First-principles data

[DFT (r2SCAN)] tetragonal AlZn6 (P4/nbm): L* = 96, colour parameter a* = 0.00, b* coordinate in CIELAB colour space = -1, metric chroma C*_ab = 1
[hybrid DFT (HSE06)] trigonal N3ScY2 (P-3m1), Mg replacing Y (MgY): (0/−) CTL above the VBM = 0.00 eV, (0/−) CTL below the CBM = 0.99 eV
[DFT (r2SCAN)] monoclinic NiPt3Y4 (Pm): reflectance at 450 nm = 47 %, reflectance at 550 nm = 49 %, reflectance at 633 nm = 52 %, reflectance at 650 nm = 53 %
[DFT (r2SCAN)] orthorhombic Na2S5Si2 (Cmcm): electron polaron coupling constant α = 4.33, electron-polaron binding energy E_b = 106 meV, average ħω_LO = 23 meV